Simulation summary

crystal  space group  case  method  remark  result
Al$_2$GaAs$_3$  P31m  -  GFN1-xTB (tight binding)  -  G$_{VRH}$ 29.13 GPa; Hill-averaged Young's modulus 75.82 GPa; elastic modulus C$_{11}$ 105.8 GPa; elastic modulus C$_{12}$ 48.43 GPa; elastic modulus C$_{13}$ 33.78 GPa; elastic modulus C$_{33}$ 128.6 GPa
Fm-3m PbTe(110) on P3221 CaIr2P2(10-10)  -  -  r2SCAN+rVV10  -  W$_{sep}$ 1.17 J/m^2; shortest interatomic distance across the interface 2.67 Å
Ni$_8$Ge  I4/mmm  -  r2SCAN  -  elastic tensor component C$_{11}$ 361 GPa; elastic tensor component C$_{12}$ 99.2 GPa; elastic tensor component C$_{13}$ 173 GPa; elastic tensor component C$_{33}$ 289 GPa; elastic tensor component C$_{44}$ 125 GPa; elastic tensor component C$_{66}$ 51.4 GPa
Ir$_2$GaBa$_4$O$_{10}$  Cmc2$_1$  -  r2SCAN  -  gallium electric field gradient (V$_{zz}$) -4.49 ×10²¹ V/m²; Ga quadrupolar asymmetry parameter η$_Q$ 0.26; Ga quadrupolar coupling constant C$_Q$ (absolute value) 18.6 MHz; max. NQR freq. (Ga) 9.39 MHz
Mg3AgAu12  P4/mmm  -  r2SCAN  -  bare plasma frequency ω$_{pl}$ 7.43 eV; r.m.s. Fermi speed 11.3 ×10⁵ m/s; ρ$_{0λ}$ product 10.4 ×10⁻¹⁶ Ω m²; lowest free-carrier plasma energy 7.22 eV; largest principal value of ω$_p$ 7.53 eV; ρ × λ (best axis) 10.2 ×10⁻¹⁶ Ω m²
Lu3TlC  Pm-3m  holes  r2SCAN with spin–orbit coupling  The undoped crystal's own electrons and holes change the coefficient by 10 μV/K or more up to 10²⁰ per cm³ at 300 K, up to 10²⁰ at 600 K and up to 10²¹ at 900 K, and the second set's often at heavier doping and lower temperature too. Those values, of which some even have their sign reversed, hang on the overlap, and on giving electrons and holes the same relaxation time. r2SCAN can close a real gap. HSE06 gives these bands no gap  largest ratio of power factor to scattering time at 300 K 8.8 ×10¹⁰ W/(m K² s); largest ratio of power factor to scattering time at 600 K 26 ×10¹⁰ W/(m K² s); largest ratio of power factor to scattering time at 900 K 36 ×10¹⁰ W/(m K² s)
V2CoGa  P4/mmm  -  r2SCAN  -  ΔE$_f$ -0.23 eV atom⁻¹
MnTlFrCl$_4$  P2$_1$/m  -  r2SCAN+U+rVV10  -  conduction-band effective mass 0.90 m_e